We ran r2SCAN+rVV10 on ZnGaSbTe (space group Pmn2₁) and found that its unit cell volume is 226.6 Å³ and its number of atoms in the cell is 8.
We ran r2SCAN+D4 on Bi₂HgSe₂S₂ (space group R3̄m) and found that its unit cell volume (hexagonal axes) is 546.4 Å³, its number of formula units Z is 3 and its volume per atom is 26.02 Å³.
We ran r²SCAN on Nb₅Ru (space group C2/m) and found that its unit cell volume is 205.5 Å³, its number of formula units Z is 2 and its volume per atom is 17.13 Å³.
We ran r2SCAN+rVV10 on AsSeI (space group P3m1) and found that its unit cell volume is 85.80 Å³ and its number of atoms in the cell is 3.
When Ti₃V₃GeSi₂ (space group P6̄) is calculated with SevenNet-0 (machine-learned potential), the unit cell volume (Z = 1) is 131.4 Å³.
We ran HSE on Ba₂YRuO₆ (space group Fm3̄m) and found that its unit cell volume is 576.0 Å³ and its number of formula units Z is 4.
When CuHg2BSe4 (space group I-4) is calculated with r2SCAN+rVV10, the unit cell volume (16 atoms) is 353.4 Å³.
When YLuS3 (space group Cmcm) is calculated with r2SCAN+rVV10, the unit cell volume is 434.8 Å³, the number of atoms in the cell is 20 and the volume per atom is 21.74 Å³.
When Na₂Sn₂Se₃ (space group I2₁3) is calculated with r2SCAN+rVV10, the unit cell volume is 738.4 Å³ and the number of atoms in the cell is 28.
When SrZn₂Sb₂ (space group P3̄m1) is calculated with r2SCAN+rVV10, the unit cell volume is 133.9 Å³, the number of formula units Z is 1 and the volume per atom is 26.78 Å³.
When CuNi3 (space group Pm-3m) is calculated with EAM (force field), the unit cell volume (Z = 1) is 44.50 Å³.
When TaW₂ (space group I4/mmm) is calculated with GGA-PBE, the unit cell volume is 100.3 Å³ and the number of formula units Z is 2.
When CaCuAs₂O₇ (space group P2₁/c) is calculated with r²SCAN, the unit cell volume is 564.1 Å³, the number of formula units Z is 4 and the volume per atom is 12.82 Å³.
We ran PET-OMAD-S (machine-learned potential) on In₂GaN₃ (space group Cmc2₁) and found that its unit cell volume (24 atoms) is 336.0 Å³.
We ran HSE on rock-salt ScAs (space group Fm3̄m) and found that its unit cell volume is 163.6 Å³ and its number of formula units Z is 4.
When KAsF6 (space group C2/m) is calculated with r²SCAN, the unit cell volume is 240.1 Å³ and the number of atoms in the cell is 16.